Simulation summary

Compound & Symmetry & Functional & Remark & Result \\
\hline
Cs4Pb4I3Cl9 & Pm & PET-OMat-S (machine-learned potential) & - & unit cell volume (20 atoms) 784.1 Å³; volume per atom 39.20 Å³ \\
HfSe2 & P42/nmc & PBE & - & unit cell volume (Z = 2) 143.3 Å³ \\
Hg5S4Se & Cm & PET-OMat-S (machine-learned potential) & - & unit cell volume 554.4 Å³; number of atoms in the cell 20; volume per atom 27.72 Å³ \\
Li4UO5 & I4/m & r2SCAN & - & unit cell volume (Z = 2) 198.7 Å³ \\
SrPtBi & F-43m & r2SCAN & - & unit cell volume 340.6 Å³; number of formula units Z 4 \\
Ba2OSe & Pmmn & r²SCAN+rVV10 & - & unit cell volume (8 atoms) 233.4 Å³ \\
Cu3Cr4Te8 & Imm2 & r2SCAN & - & unit cell volume (30 atoms) 728.1 Å³; volume per atom 24.27 Å³ \\
Pd4Au3Al & I4/mmm & r2SCAN & - & unit cell volume 250.9 Å³; number of atoms in the cell 16; volume per atom 15.68 Å³ \\
GaAl3N2Sb2 & P3m1 & PBEsol & doubtful: it relaxed to a cell whose proportions differ from the given one's by over 8% & unit cell volume 137.3 Å³; number of formula units Z 1 \\
TiNbGe2Si2 & F222 & PET-OMAD-S (machine-learned potential) & - & unit cell volume (24 atoms) 357.9 Å³ \\
Tl5S2I & I4/mcm & r²SCAN+rVV10 & - & unit cell volume (Z = 4) 976.6 Å³ \\
BaFeO3 & Cmcm & r²SCAN+U & - & unit cell volume (20 atoms) 269.6 Å³ \\
GeSi7 & Pm & PET-MAD-S 1.6 (machine-learned potential) & - & unit cell volume (8 atoms) 163.9 Å³; volume per atom 20.49 Å³ \\
NaIn3 & C2/m & r2SCAN & - & unit cell volume 3224 Å³; number of formula units Z 28; volume per atom 28.79 Å³ \\
Ga4Te2SeS & P3m1 & LDA & - & unit cell volume 205.6 Å³; number of formula units Z 1 \\
Zr3Co6AlIn2 & Immm & r2SCAN & - & unit cell volume 354.6 Å³; number of atoms in the cell 24 \\
TiReO4 & I4_1md & r²SCAN+U & - & unit cell volume 260.9 Å³; number of atoms in the cell 24; volume per atom 10.87 Å³ \\
Ti4Co2LiIn4 & P2/m & BEEF-vdW & - & unit cell volume 198.8 Å³; number of formula units Z 1 \\
Pd5Te2 & C2/m & r2SCAN & - & unit cell volume (28 atoms) 490.3 Å³; volume per atom 17.51 Å³ \\
CdHgZn3Se5 & R3m & MACE-MPA-0 (machine-learned potential) & - & unit cell volume (hexagonal axes) 789.1 Å³; number of formula units Z 3; volume per atom 26.30 Å³ \\
HfZr3Zn2 & P4mm & PET-OMat-S (machine-learned potential) & - & unit cell volume 122.0 Å³; number of formula units Z 1 \\
Ta2Mo3 & R-3m & PET-OMat-S (machine-learned potential) & - & unit cell volume (hexagonal axes) 249.8 Å³; number of formula units Z 3; volume per atom 16.66 Å³ \\
CSi5 & P3m1 & LDA & - & unit cell volume (6 atoms) 98.32 Å³; volume per atom 16.39 Å³ \\
UFeGa5 & P4/mmm & r2SCAN & - & unit cell volume (Z = 1) 123.4 Å³ \\
AgGa2Al5 & Fmmm & PBEsol & - & unit cell volume 526.5 Å³; number of atoms in the cell 32; volume per atom 16.45 Å³ \\
AlGa2PSb2 & I-4m2 & r2SCAN & - & unit cell volume (12 atoms) 311.8 Å³; volume per atom 25.99 Å³ \\
CoFe & R-3m & PBEsol & - & unit cell volume (hexagonal axes) 64.83 Å³; number of formula units Z 3 \\
Al4Te4BrClI2 & P1 & vdW-DF2 & - & unit cell volume 465.9 Å³; number of formula units Z 1 \\
K2SiP2 & Ibam & PBE & - & unit cell volume 554.8 Å³; number of formula units Z 4; volume per atom 27.74 Å³ \\
Eu6ZnIn & P-6m2 & PBEsol & - & unit cell volume (Z = 1) 240.4 Å³ \\
RbRuO3 & R-3m & r2SCAN & - & unit cell volume (hexagonal axes) 458.3 Å³; number of atoms in the cell 30 \\
Nb3GeC & Cmcm & MS-B86bl & - & unit cell volume (Z = 4) 293.1 Å³ \\